compound	space group	theory	average volume per atom [Å^3/atom]
V$_5$ReH$_3$	Cm	r2SCAN	10